Simulation summary

With r²SCAN, we obtain for Ta₃Mo₅ in Imm2 a density of states within about 0.2 eV of the Fermi level of 0.475 states/eV per atom.
Calculations on BaGeAs(11-20) in P-6m2 (4.6 Å thick layer) with HSE yield a density of states within about 0.2 eV of the Fermi level of 0.315 states/eV per atom.
With SOGGA11, we obtain for RuPt₄Zn in P4/mmm a density of states within about 0.2 eV of the Fermi level of 0.859 states/eV per atom.
Calculations on Pt₅Zn in P4/mmm with HSE yield a density of states within about 0.2 eV of the Fermi level of 0.957 states/eV per atom.
Calculations on Ag₂HfAs₂ in P-3m1 with DFT-LDA yield a density of states within about 0.2 eV of the Fermi level of 0.160 states/eV per atom.
Calculations on TiMo₃ in Fm-3m with rev-vdW-DF2 yield a density of states within about 0.2 eV of the Fermi level of 0.786 states/eV per atom and a mean Fermi velocity of 5.708 10⁵ m/s.
With MS1, we obtain for HfZr3C2N2 in Pmmm a density of states within about 0.2 eV of the Fermi level of 0.229 states/eV per atom.
Calculations on Sc₂AlN in P6₃/mmc with WC yield a density of states within about 0.2 eV of the Fermi level of 0.571 states/eV per atom.